With r2SCAN, we obtain for HgCdTe2 in Pbam a net magnetic moment of 0.00 μB/formula unit.

Calculations on KCrSb2S7 in C2 with r2SCAN (remark: another spin order may be lower) yield a total magnetic moment of 3.00 μB/formula unit.

With r²SCAN+rVV10, we obtain for CuSbTe2 in C2/m a magnetic moment of 0.00 μB/formula unit.

With PBEsol, we obtain for intermetallic Ru5Al3 in No. 65 (remark: not the ground state) a total spin moment per formula unit of 1.74 μB.

With r2SCAN, we obtain for NiCoSe2 in P-4m2 a total magnetic moment of 0.00 μB per formula unit.

Calculations on lanthanum iron oxide (LaFeO4) in No. 141 with r²SCAN+U (remark: the magnetic order is undecided) yield a net moment per formula unit of 3.0 μB.

With optB88-vdW, we obtain for BiLi2SbSe2S2 in No. 166 a total magnetic moment of 0.00 μB/formula unit.

With OFR2, we obtain for TaMoS3Te in P3m1 (remark: another spin order may be lower) a total magnetic moment of 0.79 μB per formula unit.

Calculations on Al3NiSiN5 in No. 105 with r2SCAN yield a magnetic moment of 0.00 μB per formula unit.

With r²SCAN+rVV10, we obtain for NaTeO3 in No. 14 a net moment of 0.00 μB/formula unit.

Calculations on FeSc5Po6 in No. 162 with HSE06 (remark: not the ground state) yield a total magnetic moment of 2.87 μB per formula unit.

With r2SCAN, we obtain for intermetallic CuBe4Al in No. 216 a magnetic moment of 0.00 μB per formula unit.

Calculations on intermetallic Co4Pd in No. 166 with PBEsol yield a magnetic moment of 6.97 μB/formula unit.

Calculations on indium selenide (In4Se5) in No. 57 with r²SCAN+rVV10 yield a total magnetic moment per formula unit of 0.00 μB.

Calculations on Co3Ni in P63/mmc with PBEsol yield a magnetic moment per formula unit of 5.44 μB.

With r2SCAN, we obtain for yttrium scandium copper telluride (Y3Sc3CuTe2) in No. 189 a total magnetic moment of 0.00 μB per formula unit.